r²SCAN predicts that Ca4CoSn8 (space group Pmm2) has an E_hull of 106 meV per atom, a cohesive energy Ec of 3.41 eV per atom, an electronic DOS g(EF) of 0.50 per eV per atom, an unrenormalized Sommerfeld coefficient γ0 of 15.3 mJ/(mol K²), a crystal density of 5.72 g/cm³ and a formation energy with SOC of -0.400 eV per atom. r²SCAN predicts that LaRu2Sb2 (space group P4/nmm) has an E_hull of 93 meV per atom, a cohesive energy Ec of 4.93 eV per atom, an electronic DOS g(EF) of 0.60 per eV per atom, an unrenormalized Sommerfeld coefficient γ0 of 7.05 mJ/(mol K²), a crystal density of 8.97 g/cm³ and a formation energy with SOC of -0.603 eV per atom. r²SCAN gives SrZrGe2O7 (space group C2) a vibrational entropy at 50 K of 16 J/(mol K), a vibrational entropy at 100 K of 58 J/(mol K), a vibrational entropy at 200 K of 147 J/(mol K), a vibrational entropy at 298 K of 221 J/(mol K), a vibrational entropy at 600 K of 383 J/(mol K) and a vibrational entropy at 1000 K of 515 J/(mol K). PBEsol+DMFT predicts that V4PtZn (space group P4/mmm) has a linear specific heat coefficient γ of 19.788 mJ/(mol K²). r²SCAN gives BaSr4Pd (space group C2/m) an E_hull of 47 meV per atom, a cohesive energy Ec of 2.42 eV per atom, an electronic DOS g(EF) of 0.67 per eV per atom, an unrenormalized Sommerfeld coefficient γ0 of 9.42 mJ/(mol K²) and a crystal density of 3.35 g/cm³. r²SCAN+rVV10 gives Cu(O2)F (space group C2221) a vibrational entropy at 50 K of 5.2 J/(mol K), a vibrational entropy at 100 K of 20.0 J/(mol K), a vibrational entropy at 200 K of 52.0 J/(mol K), a vibrational entropy at 298 K of 79.6 J/(mol K), a vibrational entropy at 600 K of 138.4 J/(mol K) and a vibrational entropy at 1000 K of 186.4 J/(mol K). r²SCAN predicts that PtZn2Ga (space group C2/m) has an E_hull of 67 meV per atom, a cohesive energy Ec of 3.27 eV per atom, an electronic DOS g(EF) of 0.23 per eV per atom, an unrenormalized Sommerfeld coefficient γ0 of 2.12 mJ/(mol K²), a crystal density of 10.59 g/cm³ and a formation energy with SOC of -0.389 eV per atom. r²SCAN gives BaCu4Si2 (space group I4/mcm) an E_hull of 77 meV per atom, a cohesive energy Ec of 4.03 eV per atom, an electronic DOS g(EF) of 0.38 per eV per atom, an unrenormalized Sommerfeld coefficient γ0 of 6.23 mJ/(mol K²) and a crystal density of 6.57 g/cm³. PBEsol+DMFT gives Co2Pd2Cu3 (space group Imm2) a linear specific heat coefficient γ of 76.72 mJ/(mol K²). r²SCAN gives Nb3Si2 (space group P4/mbm) a vibrational entropy at 50 K of 5.5 J/(mol K), a vibrational entropy at 100 K of 29.5 J/(mol K), a vibrational entropy at 200 K of 81.5 J/(mol K), a vibrational entropy at 298 K of 122.5 J/(mol K), a vibrational entropy at 600 K of 203.5 J/(mol K) and a vibrational entropy at 1000 K of 266.0 J/(mol K). r²SCAN gives Bi2ZnSnO6 (space group P21/c) a CV at 50 K of 52 J/(mol K), a CV at 100 K of 108 J/(mol K), a CV at 200 K of 178 J/(mol K), a CV at 298 K of 209 J/(mol K), a CV at 600 K of 238 J/(mol K) and a CV at 1000 K of 245 J/(mol K). PBEsol+DMFT gives WPd3 (space group Pmmn) a linear specific heat coefficient γ of 6.428 mJ/(mol K²). r²SCAN predicts that Sc4MgIr2Zn (space group R-3m) has an E_hull of 27 meV per atom, a cohesive energy Ec of 4.89 eV per atom, an electronic DOS g(EF) of 0.60 per eV per atom, an unrenormalized Sommerfeld coefficient γ0 of 11.36 mJ/(mol K²), a crystal density of 7.57 g/cm³ and a formation energy with SOC of -0.695 eV per atom. r²SCAN gives Y6CoSe5 (space group C2/m) an E_hull of 0.0 meV per atom, a cohesive energy Ec of 5.25 eV per atom, an electronic DOS g(EF) of 0.38 per eV per atom, an unrenormalized Sommerfeld coefficient γ0 of 10.7 mJ/(mol K²) and a crystal density of 5.63 g/cm³. r²SCAN gives YbMn4Al8 (space group I4/mmm) an E_hull of 1 meV per atom, a cohesive energy Ec of 3.70 eV per atom, an electronic DOS g(EF) of 0.56 per eV per atom, an unrenormalized Sommerfeld coefficient γ0 of 17.2 mJ/(mol K²), a crystal density of 5.02 g/cm³ and a formation energy with SOC of -0.342 eV per atom. r²SCAN+rVV10 predicts that Bi8Se3 (space group R-3m) has an E_hull of 7 meV per atom, a cohesive energy Ec of 2.78 eV per atom, an electronic DOS g(EF) of 0.06 per eV per atom, an unrenormalized Sommerfeld coefficient γ0 of 1.5 mJ/(mol K²), a crystal density of 8.91 g/cm³ and a formation energy with SOC of -0.161 eV per atom.